When Ba3As2S7 (C2/c) is calculated with HSE06, the calculated minimum direct band gap is 3.03 eV and the calculated Eg^SOC is 2.98 eV.
When Ga2HfF6 (gallium hafnium fluoride) (P42/mnm) is calculated with r2SCAN, the avg. Bader vol. (Ga) is 28.3 Å3, the avg. Bader vol. (Hf) is 9.8 Å3 and the avg. Bader vol. (F) is 16.8 Å3.
We ran r2SCAN on ScZr2Fe (Pnma) and found that its mean Bader charge on scandium atoms is 1.29 e, its mean Bader charge on zirconium atoms is 0.47 e and its mean Bader charge on iron atoms is -2.24 e.
We ran r2SCAN on Pd8GaSn2 (Immm) and found that its calculated Eg^SOC is 0.00 eV.
When YWN2 (yttrium tungsten nitride) (Pnma) is calculated with r2SCAN, the ε″ (interband, 0.5 eV) is 14, the ε″ (interband, 0.75 eV) is 11, the ε″ (interband, 1 eV) is 10, the ε″ (interband, 1.25 eV) is 11, the ε″ (interband, 1.5 eV) is 12 and the ε″ (interband, 2 eV) is 8.8.
When AgBC4N4 (silver tetracyanoborate) (P-43m) is calculated with r2SCAN, the pressure shift rate of the highest-frequency vibrational mode is 11.9 cm-1/GPa, the mode Grüneisen parameter γ(ω_max) is 0.19, the lowest mode gamma of vibrations at 50 cm-1 or higher is -1.15 and the B0 is 37 GPa.
We ran r2SCAN+rVV10 on C10H9CuN3O6PV (P-1) and found that its occupation n_3p per P atom is 1.1, its centroid of the occupied P 3p PDOS (E_VBM = 0) is -6.14 eV, its occupation n_2p per O atom is 4.9, its centroid of the occupied O 2p PDOS (E_VBM = 0) is -3.67 eV, its occupation n_2p per N atom is 3.5 and its centroid of the occupied N 2p PDOS (E_VBM = 0) is -5.44 eV.
We ran r2SCAN+rVV10 with HSE06 band edges on Pnma NaMgF3(101) on Cmc21 SrBi2Ta2O9(100), fit 2 and found that its valence-band edge of NaMgF3 above that of SrBi2Ta2O9 is -2.63 eV and its conduction-band edge of NaMgF3 above that of SrBi2Ta2O9 is 3.24 eV.